Calculated properties

| crystal | space group | case | expt. | theory | result |
|---|---|---|---|---|---|
| rhombohedral Ti₄TaN₅ | R3m | - | - | Eliashberg theory (on r²SCAN's linear response, with PBEsol's spin-orbit correction) | Sommerfeld coefficient γ (r2SCAN, SOC-corrected where applicable) 12.84 mJ/(mol K²); anisotropic Eliashberg Tc with the r2SCAN functional (incl. SOC correction, if any) 4.8 K; electron-phonon coupling parameter λel-ph 0.57; superconducting Tc within the isotropic approximation to Eliashberg theory 4.8 K; relative spread of the superconducting gap over the Fermi surface (r2SCAN, with any SOC correction) 36 %; intrinsic London penetration depth from r²SCAN, with any correction for spin-orbit coupling 61 nm |
| tetragonal Li₅Sr₃Ag₂ | P4/mbm | - | - | r²SCAN with the coupling to phonons | Sommerfeld coefficient γ (r2SCAN, SOC-corrected where applicable) 15.28 mJ/(mol K²) |
| hexagonal BaAlGe | P6₃/mmc | spin-orbit: if heavy | - | r²SCAN with the coupling to phonons | Sommerfeld coefficient γ (r2SCAN, SOC-corrected where applicable) 7.41 mJ/(mol K²) |
| HfZr4C5 | I4/mmm | - | - | Eliashberg theory (on r²SCAN's linear response, with PBEsol's spin-orbit correction) | Sommerfeld coefficient γ (r2SCAN, SOC-corrected where applicable) 3.03 mJ/(mol K²); anisotropic Eliashberg Tc with the r2SCAN functional (incl. SOC correction, if any) 0.0 K; electron-phonon coupling parameter λel-ph 0.18; superconducting Tc within the isotropic approximation to Eliashberg theory 0.0 K; λ⟨ω²⟩ (r2SCAN, with any SOC correction) 452 meV²; logarithmic moment ω_log of the Eliashberg spectral function at the r2SCAN level, after any spin-orbit correction 40.7 meV |
| Sc3MgZr4Tc16 | P3m1 | spin-orbit: if heavy | - | r²SCAN with the coupling to phonons | Sommerfeld coefficient γ (r2SCAN, SOC-corrected where applicable) 143.97 mJ/(mol K²) |
| cubic Sc₇O₈ | Fm3̄m | spin-orbit: if heavy | - | r²SCAN with the coupling to phonons | Sommerfeld coefficient γ (r2SCAN, SOC-corrected where applicable) 16.08 mJ/(mol K²) |
| orthorhombic YAlC | Cmcm | - | - | r²SCAN with the coupling to phonons | Sommerfeld coefficient γ (r2SCAN, SOC-corrected where applicable) 1.01 mJ/(mol K²) |
| tetragonal CaW₂Al₄ | I4/mmm | - | - | Eliashberg theory (on r²SCAN's linear response, with PBEsol's spin-orbit correction) | Sommerfeld coefficient γ (r2SCAN, SOC-corrected where applicable) 10.53 mJ/(mol K²); anisotropic Eliashberg Tc with the r2SCAN functional (incl. SOC correction, if any) 0.0 K; electron-phonon coupling parameter λel-ph 0.29; superconducting Tc within the isotropic approximation to Eliashberg theory 0.0 K; λ⟨ω²⟩ (r2SCAN, with any SOC correction) 218 meV²; logarithmic moment ω_log of the Eliashberg spectral function at the r2SCAN level, after any spin-orbit correction 22.6 meV |
| orthorhombic HfCuSi | Pnma | - | - | Eliashberg theory (on r²SCAN's linear response, with PBEsol's spin-orbit correction) | Sommerfeld coefficient γ (r2SCAN, SOC-corrected where applicable) 3.52 mJ/(mol K²); anisotropic Eliashberg Tc with the r2SCAN functional (incl. SOC correction, if any) 0.0 K; electron-phonon coupling parameter λel-ph 0.28; superconducting critical temperature Tc (isotropic Migdal–Eliashberg, r2SCAN, with any spin–orbit coupling correction) 0.0 K; λ⟨ω²⟩ (r2SCAN, with any SOC correction) 157 meV²; ω_log 18.5 meV |
| ScZrTc3Ru | P63mc | spin-orbit: if heavy | - | r²SCAN with the coupling to phonons | Sommerfeld coefficient γ (r2SCAN, SOC-corrected where applicable) 15.63 mJ/(mol K²) |
| LaPd | Cmcm | - | - | r²SCAN with the coupling to phonons | Sommerfeld coefficient γ (r2SCAN, SOC-corrected where applicable) 4.74 mJ/(mol K²) |
| TaN | P-62m | - | superconducting temperature = 1.8 K (ε, hexagonal) | Eliashberg theory (on r²SCAN's linear response, with PBEsol's spin-orbit correction) | Sommerfeld coefficient γ (r2SCAN, SOC-corrected where applicable) 0.44 mJ/(mol K²); anisotropic Eliashberg Tc with the r2SCAN functional (incl. SOC correction, if any) 0.0 K; electron-phonon coupling parameter λel-ph 0.12; superconducting Tc within the isotropic approximation to Eliashberg theory 0.0 K; λ⟨ω²⟩ (r2SCAN, with any SOC correction) 231 meV²; logarithmic moment ω_log of the Eliashberg spectral function at the r2SCAN level, after any spin-orbit correction 29.6 meV |